compound; symmetry; theory; cell volume per atom [Å³/atom]
Al2GaP2As; Cm; PET-OMat-S (machine-learned potential); 21.7